Calculated properties

r²SCAN predicts that Re3As7 in Im-3m has a mean Bader charge (Re) of 0.34 e and a mean Bader charge (As) of -0.15 e.
r²SCAN gives Zn<sub>7</sub>NiCa<sub>2</sub> in P-4m2 a volume of 17.8 Å³ per atom.
r2SCAN with HSE06 band edges predicts that a Sc dopant on a Mg site in Pt<sub>3</sub>Mg<sub>2</sub>O<sub>8</sub> in C2/m has a unpaired electrons (charge +1) of 0.00, a unpaired electrons (charge 0) of 1 and a unpaired electrons (charge -1) of 0.00.
LDA predicts that NiCuSr<sub>2</sub>O<sub>3</sub>Se in P4/nmm has a density of states within about 0.4 eV of the Fermi level of 0.476 states/eV per atom, a spin polarisation near the Fermi level of -1.86 % and a largest spin moment on one atom of 0.695 μB.